Calculated properties

According to r2SCAN+rVV10, CsLiGd2S4 [Cmcm] has an energy separation to the next valence band of the same spin of 0.00 eV.

At the r2SCAN+U level, PbFePuO6 [P-31c] shows an energy separation to the next valence band of the same spin of 0.00 eV.

According to r2SCAN+U+rVV10, TiVCl6 [P-31m] has an energy separation to the next valence band of the same spin of 0.00 eV.

According to r2SCAN+U, CaMo2O4 [Pmmn] has an energy separation to the next valence band of the same spin of 0.00 eV.